Simulation summary

monoclinic Pd₈CuIn₂ (space group C2/m) by r²SCAN -> Cu-site Vzz -0.13 ×10²¹ V/m², quadrupole asymmetry parameter for copper 0.70, magnitude of e²qQ/h at the Cu site 0.716 MHz, highest ν_NQR(Cu) 0.387 MHz, In-site Vzz -4.92 ×10²¹ V/m², quadrupole asymmetry parameter for indium 0.46
monoclinic Ca₂ZrVO₆ (space group C2/m) by r2SCAN+U -> shortest V–O distance 1.89 Å, shortest Zr–O distance 2.07 Å, shortest Ca–O distance 2.36 Å